Calculated properties

Ni51P11Ta24Zr14 metallic glass / r²SCAN (remark: a learned potential made the glass) / ρ (Kubo-Greenwood, 300 K) 193 μΩ cm